First-principles data

- monoclinic KLiSi2O5 (P21): r2SCAN shifted to the HSE06 gap refractive index at 589 nm (nearly perpendicular to the ab plane) 1.54, refractive index at 589 nm (along b) 1.55, refractive index at 589 nm (at 5° from a) 1.56; vs expt.: KLiSi2O5 (phase not stated): refractive index = 1.54 (at 589 nm, greatest principal value)
- monoclinic Cs2RbHg3F12 (C2): r2SCAN shifted to the HSE06 gap refractive index at 589 nm (along b) 0.84, refractive index at 589 nm (at 58° from c) 1.09, refractive index at 589 nm (at 27° from a) 1.87
- orthorhombic Ca(NH3)2Cl2 (Imma): r2SCAN+rVV10 shifted to the HSE06 gap refractive index at 589 nm (along a) 1.62, refractive index at 589 nm (along b) 1.57, refractive index at 589 nm (along c) 1.61
- rhombohedral RbNa2Cu3P2 (R-3m): r2SCAN shifted to the HSE06 gap refractive index at 589 nm (across c) 4.39, refractive index at 589 nm (along c) 2.99
- triclinic C20H11Br2NO2 (P-1): r2SCAN+rVV10 shifted to the HSE06 gap refractive index at 589 nm (at 31° from c) 1.65, refractive index at 589 nm (at 41° from a) 2.17, refractive index at 589 nm (nearly perpendicular to the ac plane) 2.37
- monoclinic RbErP2O7 (P21/c): r2SCAN shifted to the HSE06 gap refractive index at 589 nm (at 15° from a) 1.56, refractive index at 589 nm (along b) 1.58, refractive index at 589 nm (at 31° from c) 1.58
- tetragonal BaSeS2 (P-421m): r2SCAN+rVV10 shifted to the HSE06 gap refractive index at 589 nm (across c) 2.76, refractive index at 589 nm (along c) 2.64
- C9H17NO3 (P21): r2SCAN+rVV10 shifted to the HSE06 gap refractive index at 589 nm (at 7° from c) 1.57, refractive index at 589 nm (along b) 1.58, refractive index at 589 nm (nearly perpendicular to the bc plane) 1.61
- triclinic MgV4O10 (P-1): r2SCAN+U shifted to the HSE06 gap refractive index at 589 nm (at 28° from a) 2.16, refractive index at 589 nm (at 27° from b) 2.20, refractive index at 589 nm (at 41° from c) 2.45
- monoclinic K2ThBr4Cl2 (C2/m): r2SCAN+rVV10 shifted to the HSE06 gap refractive index at 589 nm (at 24° from a) 1.76, refractive index at 589 nm (along b) 1.80, refractive index at 589 nm (at 12° from c) 1.80
- orthorhombic-I hafnia (Pbca): r2SCAN shifted to the HSE06 gap refractive index at 589 nm (along a) 2.11, refractive index at 589 nm (along b) 2.16, refractive index at 589 nm (along c) 2.13; vs expt.: HfO2 (phase not stated): refractive index = 2.08 (at 480 nm), refractive index = 1.95 (infrared)
- MnPO4 (Pnma): r2SCAN+U shifted to the HSE06 gap refractive index at 589 nm (along a) 1.97, refractive index at 589 nm (along b) 2.03, refractive index at 589 nm (along c) 2.07; vs expt.: refractive index = 1.85 (purpurite, single crystal, at 589 nm, least principal value)
- alpha-rubidium telluride (Pnma): r2SCAN+rVV10 shifted to the HSE06 gap refractive index at 589 nm (along a) 2.12, refractive index at 589 nm (along b) 2.11, refractive index at 589 nm (along c) 2.14
- MgSc2S4 (Pnma): r2SCAN shifted to the HSE06 gap refractive index at 589 nm (along a) 2.61, refractive index at 589 nm (along b) 2.63, refractive index at 589 nm (along c) 2.58
- LiFeW2O8 (C2/c): r2SCAN+U shifted to the HSE06 gap refractive index at 589 nm (along b) 2.23, refractive index at 589 nm (at 27° from c) 2.32, refractive index at 589 nm (at 27° from a) 2.39
- monoclinic AgIrBr4 (C2/m): r2SCAN+rVV10 shifted to the HSE06 gap refractive index at 589 nm (at 36° from c) 2.44, refractive index at 589 nm (along b) 2.54, refractive index at 589 nm (at 24° from a) 2.56
- monoclinic LiPb2Br4Cl (C2/m): r2SCAN shifted to the HSE06 gap+SOC refractive index at 589 nm (at 18° from a) 2.44, refractive index at 589 nm (at 42° from c) 2.46, refractive index at 589 nm (along b) 2.51
- tetragonal Cs2CuF6 (I4/mmm): r2SCAN shifted to the HSE06 gap refractive index at 589 nm (across c) 1.77, refractive index at 589 nm (along c) 1.88
- orthorhombic astatine iodide (Cmcm): r2SCAN+rVV10 shifted to the HSE06 gap refractive index at 589 nm (along a) 2.06, refractive index at 589 nm (along b) 3.69, refractive index at 589 nm (along c) 4.82
- rhombohedral NaAtBr2 (R-3m): r2SCAN+rVV10 shifted to the HSE06 gap refractive index at 589 nm (across c) 1.73, refractive index at 589 nm (along c) 2.71
- trigonal Na4Zr5O12 (P-3m1): r2SCAN shifted to the HSE06 gap refractive index at 589 nm (across c) 1.90, refractive index at 589 nm (along c) 1.92
- C9H18N2O4 (P21): r2SCAN+rVV10 shifted to the HSE06 gap refractive index at 589 nm (along b) 1.55, refractive index at 589 nm (at 40° from c) 1.56, refractive index at 589 nm (at 34° from a) 1.60
- rhombohedral FrIO3 (R3m): r2SCAN shifted to the HSE06 gap refractive index at 589 nm (across c) 1.95, refractive index at 589 nm (along c) 1.77
- tetragonal NaTlCaF6 (P42nm): r2SCAN shifted to the HSE06 gap refractive index at 589 nm (across c) 1.47, refractive index at 589 nm (along c) 1.51